amorphous PbO-Bi₂O₃-WO₃ (24.2 mol% Bi₂O₃ and 18.6 mol% WO₃, balance PbO); r2SCAN with HSE06's shift (remark: a learned potential made the glass); calculated Tauc gap: 3.056 eV; refractive index at 633 nm: 2.345
amorphous Ta₂O₅-Bi₂O₃ (30 mol% Bi₂O₃, balance Ta₂O₅); r2SCAN with HSE06's shift (remark: a learned potential made the glass); calculated Tauc gap: 4.282 eV; refractive index at 633 nm: 2.199
amorphous Ge35Te34Se31; r2SCAN with HSE06's shift (remark: a learned potential made the glass; this method failed a lab check: Tauc gap, between like materials); calculated Tauc gap: 0.699 eV
amorphous SiO₂-ZnO (29 mol% ZnO, balance SiO₂); r2SCAN with HSE06's shift (remark: a learned potential made the glass); calculated Tauc gap: 4.764 eV; refractive index at 633 nm: 1.547
amorphous CaO-doped SiO₂ (24 mol% CaO); r2SCAN with HSE06's shift (remark: a learned potential made the glass); calculated Tauc gap: 6.747 eV; refractive index at 633 nm: 1.552
amorphous Al48Si25Na15Y12 oxide; r2SCAN with HSE06's shift (remark: a learned potential made the glass); calculated Tauc gap: 6.166 eV; refractive index at 633 nm: 1.612
amorphous Si91Al9 oxynitride with 84% N; r2SCAN with HSE06's shift (remark: a learned potential made the glass); calculated Tauc gap: 4.521 eV; refractive index at 633 nm: 1.966
amorphous Se₄₃As₃₂Te₂₅; r2SCAN with HSE06's shift (remark: a learned potential made the glass; this method failed a lab check: Tauc gap, between like materials); calculated Tauc gap: 1.097 eV
amorphous Ga8Se62S30; r2SCAN with HSE06's shift (remark: a learned potential made the glass; this method failed a lab check: Tauc gap, between like materials); calculated Tauc gap: 1.494 eV
amorphous Zr₀.₅₅Hf₀.₃₃Al₀.₁₂O₁.₀₅N₀.₅₉; r2SCAN with HSE06's shift (remark: a learned potential made the glass); calculated Tauc gap: 3.442 eV; refractive index at 633 nm: 2.391
amorphous Hf₀.₅₃Zr₀.₄₇O₂; r2SCAN with HSE06's shift (remark: a learned potential made the glass); calculated Tauc gap: 5.161 eV; refractive index at 633 nm: 2.145
amorphous Zr51Ga26W23 oxide; r2SCAN with HSE06's shift (remark: a learned potential made the glass); calculated Tauc gap: 4.167 eV; refractive index at 633 nm: 2.068
amorphous Sn₀.₆₇In₀.₂₄Zn₀.₀₉O₁.₇₉; r2SCAN with HSE06's shift (remark: a learned potential made the glass); calculated Tauc gap: 2.24 eV; refractive index at 633 nm: 2.084
amorphous Si73Y22B5 oxide; r2SCAN with HSE06's shift (remark: a learned potential made the glass); calculated Tauc gap: 6.640 eV; refractive index at 633 nm: 1.578
amorphous Al₂O₃-SiO₂-MgO (32.2 mol% SiO₂ and 28 mol% MgO, balance Al₂O₃); r2SCAN with HSE06's shift (remark: a learned potential made the glass); calculated Tauc gap: 5.653 eV; refractive index at 633 nm: 1.610
amorphous SiO₂-K₂O-B₂O₃ (19.9 mol% K₂O and 12.6 mol% B₂O₃, balance SiO₂); r2SCAN with HSE06's shift (remark: a learned potential made the glass); calculated Tauc gap: 6.35 eV; refractive index at 633 nm: 1.473
amorphous SiO₂-Al₂O₃-P₂O₅ (20.1 mol% Al₂O₃ and 9.7 mol% P₂O₅, balance SiO₂); r2SCAN with HSE06's shift (remark: a learned potential made the glass); calculated Tauc gap: 6.988 eV; refractive index at 633 nm: 1.501
amorphous Ge₄₈Te₃₆Se₁₆; r2SCAN with HSE06's shift (remark: a learned potential made the glass; this method failed a lab check: Tauc gap, between like materials); calculated Tauc gap: 0.453 eV